Calculated properties

Within r2SCAN, Y2Pd3ZnSi4 (yttrium palladium zinc silicide) in P-4m2, tetragonal is found to have a lattice constant a of 4.072 Å and a lattice constant c of 10.28 Å.
Pd2Au8InSn intermetallic in P-1, triclinic (-2.25% biaxial strain in the (001) plane) was studied in r2SCAN, where its lattice constant a equals 5.131 Å, its lattice constant b equals 6.170 Å, its lattice constant c equals 7.259 Å, its density equals 15.89 g/cm³, its mean distance to the nearest neighbour equals 2.796 Å and its shortest distance from Sn to its first shell of neighbours equals 2.779 Å.
Within r2SCAN, B5 N4 P1 in I-4, tetragonal is found to have a lattice constant a of 6.046 Å, a lattice constant c of 3.822 Å, a density of 3.353 g/cm³ and a mean distance to the nearest neighbour of 1.618 Å.
Within r²SCAN+D3(BJ), PtV2S6 (platinum vanadium sulfide) in C2/m, monoclinic (-2% uniaxial strain along [010]) is found to have a lattice constant a of 11.72 Å, a lattice constant b of 3.006 Å, a lattice constant c of 9.675 Å, a density of 5.267 g/cm³, a mean distance to the nearest neighbour of 2.341 Å and a shortest distance from V to its first shell of neighbours of 2.346 Å.